Computed values

1. beta-CaB4O7, (100) face, terminated by CaO over B and, on the other side, terminated by B over 2 O: DFT (r2SCAN) mean surface energy 1.34 J/m², filled surface states above valence top 0.49 eV, empty surface states below conduction bottom 2.17 eV, mean tensile surface stress averaged over directions -0.3 N/m
2. CuLaTeS (P2_1/c, no. 14), hydrogen interstitial (H_{i}), optimal growth conditions for forming the defect: r2SCAN with HSE06 band edges formation energy with Fermi level at valence band top (charge +1) 1.35 eV, formation energy with Fermi level at valence band top (charge 0) 1.73 eV, formation energy with Fermi level at valence band top (charge -1) 2.35 eV
3. P_Si substitutional defect at the Si(111)/C49-TiSi2(131) interface, 0.65×10¹⁴ atoms/cm²: DFT (r2SCAN) (remark: an idealized interface; this method failed its lab check) shift of the electron barrier (doped less clean) -0.07 eV
4. ZnNdSbO (P4/nmm, no. 129), free holes: r2SCAN+SOC (remark: The undoped crystal's own electrons and holes change the coefficient by 10 μV/K or more up to 10¹⁸ per cm³ at 300 K, up to 10¹⁹ at 600 K and up to 10²⁰ at 900 K, and the second set's often at heavier doping and lower temperature too. Those values, of which some even have their sign reversed, hang on the gap, and on giving electrons and holes the same relaxation time. r2SCAN usually makes a gap too narrow. In the DFT code and without spin-orbit coupling, HSE06 gives these bands a gap of 0.83 eV) highest power factor over relaxation time (300 K) 12 ×10¹⁰ W/(m K² s), highest power factor over relaxation time (600 K) 37 ×10¹⁰ W/(m K² s), highest power factor over relaxation time (900 K) 63 ×10¹⁰ W/(m K² s)
5. Ti2ZrBa3O9 (P-3m1, no. 164): DFT (r2SCAN) energy above hull 6 meV/atom, cohesive energy 6.58 eV/atom, density 6.14 g/cm³
6. Au(001)/matlockite-structured LaOBr(001): r2SCAN+rVV10 (remark: this method failed a lab check: a work of adhesion's change between two substrates) work of separation 0.43 J/m², work of adhesion (at most twice the metal's surface energy) 0.43 J/m², contact angle 134 degrees
7. MoTe2 (P21/m): r2SCAN+SOC (remark: The undoped crystal's own electrons and holes change the coefficient by 10 μV/K or more up to 10²⁰ per cm³ at 300 K, up to 10²¹ at 600 K and up to 10²¹ at 900 K, and the second set's often at heavier doping and lower temperature too. Those values, of which some even have their sign reversed, hang on the overlap, and on giving electrons and holes the same relaxation time. r2SCAN can close a real gap. HSE06 gives these bands no gap) undoped Seebeck coefficient (best conducting, 300 K) -44 μV/K, undoped Seebeck coefficient (best conducting, 600 K) -55 μV/K, undoped Seebeck coefficient (best conducting, 900 K) -52 μV/K, undoped Seebeck coefficient (second, 300 K) -10 μV/K, undoped Seebeck coefficient (second, 600 K) 15 μV/K, undoped Seebeck coefficient (second, 900 K) 34 μV/K
8. IBr (Cmcm, no. 63): r2SCAN+rVV10 volume 36.5 Å³/atom